{"compound": "wollastonite-2M (CaSiO3)", "system": "calcium self-interstitial (Ca_{i})", "method": "r2SCAN with HSE06 band edges", "remark": "further charges may be stable", "zero-phonon transition energy for hole capture by the q = +1 defect [eV]": 5.77, "structural relaxation energy after a defect of charge +1 captures a hole [eV]": 1.30, "average phonon energy ⟨ħω⟩ for hole trapping at a defect of charge +1 [meV]": 62, "HR factor S, lower limit (h⁺ capture, charge state +1)": 21.1, "classical energy barrier for hole capture by multiphonon emission at charge +1 [eV]": 3.84, "luminescence band maximum for radiative capture of a hole by the defect with charge +1 [eV]": 4.47}